Simulation summary

tantalum(110) deposited on cobalt digermanide (201) by r2SCAN+rVV10 => ideal work of separation (W_sep) 4.14 J/m2, shortest film–substrate distance 2.48 Å, ΔΦ (Ta relative to CoGe2) 0.270 eV
SrIn2S4 (strontium indium sulfide) (space group Cccm) by hybrid DFT (HSE06) => ε∞ 5.06, RI 2.25, refractive index anisotropy (Δn) 0.281, normal-incidence reflectivity from ε∞ 0.148, electronic polarisability 24.7 Å³ per formula unit
CaVF6 (space group P-1) by r2SCAN+U => elastic constant C45 -0.7 GPa, elastic constant C46 7.0 GPa, elastic constant C56 -14.9 GPa
Cmce KO(110) on Fm-3m SrO(100) by r2SCAN+rVV10 => ideal work of separation (W_sep) 0.457 J/m2, shortest film–substrate distance 2.55 Å, interface dipole (ID) -0.740 eV
Na2Te (sodium telluride) (space group Fm-3m) by HSE06+D3 => ΔEf -1.06 eV/atom; vs measured: formation enthalpy = -349.4 kJ/mol (298 K)
ZnInGaO4 (indium gallium zinc oxide) (space group R3m), indium-site sodium by r2SCAN with HSE06 band edges (remark: further charges may be stable) => E(-1/-2) - E_VBM 1.11 eV, E_CBM - E(-1/-2) 1.90 eV
Mg2Rh3Ir3B4 (space group Pm) by DFT (r2SCAN) => elastic constant C11 294 GPa, elastic constant C12 110 GPa, elastic constant C13 169 GPa, elastic constant C22 519 GPa, elastic constant C23 136 GPa
Rb2Bi2US6 (space group C2/m) by r2SCAN+rVV10 => conduction-band density-of-states effective mass 12 m0, Nc at 300 K 1e+21 cm⁻³, CB1–CB2 separation within the CBM spin channel 0.00 eV, effective mass of a hole (m*h) 24 m0, density of states effective mass of holes 13 m0, valence-band effective DOS at 300 K 1.1e+21 cm⁻³
thallium indium disulfide-III by HSE06 + spin-orbit coupling => intrinsic S at T = 600 K (DOS scattering model) -367 μV/K, intrinsic S at T = 900 K (DOS scattering model) -254 μV/K
SrNbF6 (space group R-3m) by r2SCAN + spin-orbit coupling => spin-only saturation magnetization μ₀M_s 0.07 T
MnFe2Co3 (space group P4/mmm), -2.4% isotropic strain within the (110) plane by DFT (r2SCAN) => (110) out-of-plane strain 1.347 %
Ba2Pd2Au (space group Immm) by DFT (r2SCAN) => theoretical fundamental gap including spin–orbit effects 0.00 eV